Computed values

DFT (r2SCAN) gives 211 MAX phase Ta₂AlC a unit cell volume (8 atoms) of 114.1 Å³.

DFT-PBEsol gives L12 LaPd3 (space group Pm-3m) a unit cell volume of 71.49 Å³ and a number of atoms in the cell of 4.

DFT (r2SCAN) predicts that Fe₅SbAs₃ (space group Imm2) has a unit cell volume (18 atoms) of 279.5 Å³.

r2SCAN+SOC predicts that Au₂SbTe (space group R3̄m) has a unit cell volume (hexagonal axes) of 281.6 Å³, a number of atoms in the cell of 12 and a volume per atom of 23.46 Å³.

DFT (r2SCAN) predicts that CoNi3Si8 (space group Pm-3m) has a unit cell volume of 153.2 Å³ and a number of atoms in the cell of 12.

DFT (r2SCAN) gives the Mg-Ni-In compound Mg₃Ni₂In₂ (space group R3̄m) a unit cell volume (hexagonal axes, Z = 3) of 369.4 Å³.

rigid-ion Morse (force field) predicts that ZrSi₃O₈ (space group P3m1) has a unit cell volume (12 atoms) of 245.5 Å³.

DFT (r2SCAN) predicts that Sc4SiSe2S (space group Fmmm) has a unit cell volume (Z = 4) of 632.7 Å³.